formula; space group; system; theory; remark; result
Cd4 Pd13 Pr6; Im-3m; -; r²SCAN; -; "ε_2 at 3 eV excluding the intraband (Drude) term 11; ε_2 at 5 eV excluding the intraband (Drude) term 6.5"
Au1 Ba1 Cu1 P1; P4/nmm; -; r²SCAN; metallic, and in good metals electrons carry most of the heat; "B/G ratio 2.56; compressional wave velocity 3.51 km s⁻¹; shear sound velocity 1.78 km s⁻¹; average sound velocity 1.99 km s⁻¹; characteristic Debye temperature Θ 211 K; amorphous limit of the lattice thermal conductivity 0.50 W m-1 K-1"
Mo2 S8 Ta1 W1; Cm; -3.6% biaxial strain in (100), no Poisson relaxation; LDA; -; calculated band-gap energy 0.0 eV
Ta3RuRh2; Imma; -; r²SCAN; -; volume per atom 16 Å^3/atom